At the r2SCAN level, Zr6MoZn [I4/mmm] shows a resistivity times mean free path along worst axis of 22.0 ×10⁻¹⁶ Ω m².
According to r2SCAN+rVV10, Tl2MnNpTe4 [P2/m] has a resistivity times mean free path along worst axis of 344 ×10⁻¹⁶ Ω m² and a spin polarisation of current of 60 %.
At the r2SCAN level, KSrReH9 [Pnma] shows a resistivity times mean free path along worst axis of 224 ×10⁻¹⁶ Ω m².
According to r2SCAN, Fe5NiPt6 [Cmmm] has a resistivity times mean free path along worst axis of 16.1 ×10⁻¹⁶ Ω m² and a spin polarisation of current of 78 %.
At the r2SCAN level, SrRhGa2 [Pnma] shows a resistivity times mean free path along worst axis of 70.3 ×10⁻¹⁶ Ω m².
At the r2SCAN level, TiNiIrZn [I-4m2] shows a resistivity times mean free path along worst axis of 51.2 ×10⁻¹⁶ Ω m².
At the r2SCAN level, TbCoGa [Pnma] shows a resistivity times mean free path along worst axis of 64.7 ×10⁻¹⁶ Ω m².
According to r2SCAN, Ca2PtSi2 [C2/m] has a resistivity times mean free path along worst axis of 55.6 ×10⁻¹⁶ Ω m².